Simulation summary

Compound & Symmetry & Case & Functional & Frequency below which heat is carried (50%) [cm-1] & Frequency below which heat is carried (90%) [cm-1] \\
\hline
MgTe & R-3m, No. 166 & at 300 kelvin & r2SCAN+rVV10 & 34 & 74 \\
AuAsSe & Pca21 & at 300 K & r2SCAN+rVV10 & 35 & 78 \\
La3AlO6 & Cmc2_1, No. 36 & at 600 kelvin & r2SCAN meta-GGA & 48 & 304 \\
Ba2B2O5 & P2_1/c, No. 14 & at 300 kelvin & r2SCAN meta-GGA & 36 & 94 \\
SrCa2P2 & P-3m1 & at 600 K & r2SCAN+rVV10 & 57 & 182 \\
Ba3MnSb2O6 & P-3m1, No. 164 & at 300 kelvin & r2SCAN+U & 47 & 142 \\
Cr4SiSe8 & F-43m, No. 216 & at 600 kelvin & r2SCAN meta-GGA & 39 & 74 \\
NaGaO2 & R-3m, No. 166 & at 600 kelvin & r2SCAN meta-GGA & 122 & 283 \\